DFT results

## ML GaS on a NbC(100) electrode
r²SCAN+rVV10 results
unrelaxed work of separation: 0.633 J/m²
spacing: 2.86 Å
work function of the contact: 3.679 eV
change of vacuum level on adding the sheet: 0.200 eV

## monolayer ZrNCl on Pb(111)
r²SCAN+rVV10 results
unrelaxed work of separation: 0.318 J/m²
spacing: 3.30 Å
work function of the contact: 3.92 eV
change of vacuum level on adding the sheet: 0.796 eV

## monolayer SnSe on NiSi2(110)
r²SCAN+rVV10 results
unrelaxed work of separation: 0.722 J/m²
spacing: 2.76 Å
work function of the contact: 4.96 eV
change of vacuum level on adding the sheet: -0.606 eV

## ML Bi₂Te₃ on a Mo(100) electrode
r²SCAN+rVV10 results
remark: the sheet didn't stay whole
unrelaxed work of separation: 3.885 J/m²
spacing: 1.803 Å
work function of the contact: 3.906 eV
change of vacuum level on adding the sheet: 0.598 eV

## ML PtSe₂ on an In(001) electrode
r²SCAN+rVV10 results
unrelaxed work of separation: 0.525 J/m²
spacing: 2.901 Å
work function of the contact: 4.069 eV

## ML MoSi₂N₄ on a V(110) electrode
r²SCAN+rVV10 results
unrelaxed work of separation: 1.05 J/m²
spacing: 2.28 Å
work function of the contact: 5.12 eV
change of vacuum level on adding the sheet: -1.62 eV

## monolayer PtSe2 on Pd(110)
r²SCAN+rVV10 results
unrelaxed work of separation: 1.74 J/m²
spacing: 2.04 Å
work function of the contact: 4.85 eV

## ML ZrSe₂ on an IrO₂(110) electrode
r²SCAN+rVV10 results
unrelaxed work of separation: 0.412 J/m²
spacing: 2.207 Å
work function of the contact: 5.981 eV
change of vacuum level on adding the sheet: -0.378 eV

## ML WS₂ on an Al(100) electrode
r²SCAN+rVV10 results
unrelaxed work of separation: 0.379 J/m²
spacing: 3.213 Å
work function of the contact: 4.378 eV
change of vacuum level on adding the sheet: 0.112 eV

## ML GaSe on a Co(0001) electrode
r²SCAN+rVV10 results
unrelaxed work of separation: 0.803 J/m²
spacing: 2.38 Å
work function of the contact: 5.11 eV
change of vacuum level on adding the sheet: -1.07 eV

## ML WSe₂ on a HfN(100) electrode
r²SCAN+rVV10 results
unrelaxed work of separation: 1.13 J/m²
spacing: 2.95 Å
work function of the contact: 2.28 eV
change of vacuum level on adding the sheet: 1.76 eV

## ML antimonene on a TiSe₂ electrode
r²SCAN+rVV10 results
unrelaxed work of separation: 0.254 J/m²
spacing: 3.428 Å
work function of the contact: 5.525 eV
change of vacuum level on adding the sheet: -0.485 eV

## monolayer HfSe2 on Cu(100)
r²SCAN+rVV10 results
unrelaxed work of separation: 0.946 J/m²
spacing: 2.326 Å
work function of the contact: 4.659 eV

## ML MoSSe (S side down) on a Fe(110) electrode
r²SCAN+rVV10 results
unrelaxed work of separation: 1.660 J/m²
spacing: 2.10 Å
work function of the contact: 5.057 eV
change of vacuum level on adding the sheet: -0.784 eV

## monolayer WSe2 on Ir(111)
r²SCAN+rVV10 results
unrelaxed work of separation: 1.03 J/m²
spacing: 2.53 Å
work function of the contact: 5.61 eV
change of vacuum level on adding the sheet: -1.16 eV

## ML ZrNCl on a Ru(10-11) electrode
r²SCAN+rVV10 results
unrelaxed work of separation: 0.487 J/m²
spacing: 2.689 Å
work function of the contact: 5.054 eV
change of vacuum level on adding the sheet: -0.358 eV

## ML HfSe₂ on a Ti(11-20) electrode
r²SCAN+rVV10 results
remark: the sheet didn't stay whole
unrelaxed work of separation: 2.712 J/m²
spacing: 1.708 Å
work function of the contact: 3.254 eV
change of vacuum level on adding the sheet: 1.549 eV

## ML HfS₂ on a TiS₂ electrode
r²SCAN+rVV10 results
unrelaxed work of separation: 0.245 J/m²
spacing: 3.265 Å
work function of the contact: 5.900 eV
change of vacuum level on adding the sheet: -0.074 eV

## ML h-BN on a NiTe₂ electrode
r²SCAN+rVV10 results
unrelaxed work of separation: 0.263 J/m²
spacing: 3.596 Å
work function of the contact: 4.652 eV
change of vacuum level on adding the sheet: -0.277 eV

## ML MoSe₂ on a 1T-TaS₂ electrode
r²SCAN+rVV10 results
unrelaxed work of separation: 0.357 J/m²
spacing: 3.17 Å
work function of the contact: 5.20 eV
change of vacuum level on adding the sheet: -0.148 eV

## ML SnO on a Td-MoTe₂ electrode
r²SCAN+rVV10 results
unrelaxed work of separation: 0.206 J/m²
spacing: 3.735 Å
work function of the contact: 4.649 eV
change of vacuum level on adding the sheet: -0.051 eV

## ML GaSe on an Ag(111) electrode
r²SCAN+rVV10 results
unrelaxed work of separation: 0.503 J/m²
spacing: 2.87 Å
work function of the contact: 4.54 eV
change of vacuum level on adding the sheet: -0.595 eV

## ML ZrS₃ on a Ru(0001) electrode
r²SCAN+rVV10 results
remark: the sheet didn't stay whole
unrelaxed work of separation: 2.798 J/m²
spacing: 1.999 Å
work function of the contact: 5.136 eV
change of vacuum level on adding the sheet: -0.186 eV

## ML WSe₂ on a Sn(101) electrode
r²SCAN+rVV10 results
unrelaxed work of separation: 0.360 J/m²
spacing: 3.19 Å
work function of the contact: 4.36 eV
change of vacuum level on adding the sheet: 0.0713 eV

## monolayer WS2 on ZrSiS
r²SCAN+rVV10 results
unrelaxed work of separation: 0.293 J/m²
spacing: 3.32 Å
work function of the contact: 4.84 eV
change of vacuum level on adding the sheet: 0.0597 eV

## ML antimonene on a Tl(0001) electrode
r²SCAN+rVV10 results
unrelaxed work of separation: 0.498 J/m²
spacing: 3.065 Å
work function of the contact: 3.606 eV

## ML InSe on a VS₂ electrode
r²SCAN+rVV10 results
unrelaxed work of separation: 0.258 J/m²
spacing: 3.316 Å
work function of the contact: 5.677 eV
change of vacuum level on adding the sheet: -0.258 eV

## ML PbI₂ on a NiTe₂ electrode
r²SCAN+rVV10 results
unrelaxed work of separation: 0.204 J/m²
spacing: 3.66 Å
work function of the contact: 4.65 eV
change of vacuum level on adding the sheet: -0.133 eV

## ML HfS₂ on a ZrTe₂ electrode
r²SCAN+rVV10 results
unrelaxed work of separation: 0.233 J/m²
spacing: 3.47 Å
work function of the contact: 5.033 eV
change of vacuum level on adding the sheet: 0.149 eV

## ML α-In₂Se₃ (tetrahedral In down) on a NbSe₂ electrode
r²SCAN+rVV10 results
unrelaxed work of separation: 0.252 J/m²
spacing: 3.40 Å
work function of the contact: 5.78 eV
change of vacuum level on adding the sheet: 0.856 eV

## ML PdS₂ on a Co(0001) electrode
r²SCAN+rVV10 results
remark: the sheet didn't stay whole
unrelaxed work of separation: 2.19 J/m²
spacing: 1.94 Å
work function of the contact: 5.12 eV
change of vacuum level on adding the sheet: 0.171 eV

## ML WS₂ on a 1T-TaS₂ electrode
r²SCAN+rVV10 results
unrelaxed work of separation: 0.307 J/m²
spacing: 3.268 Å
work function of the contact: 5.197 eV